Calculations on WMo2S2Se4 (Cm) with r2SCAN+D3(BJ) yield a conventional cell volume of 353.8 Å³ and a number of atoms in the cell of 18.
Calculations on LaFe2Si2 (I4/mmm) with r2SCAN meta-GGA yield a conventional cell volume of 162.6 Å³ and a number of atoms in the cell of 10.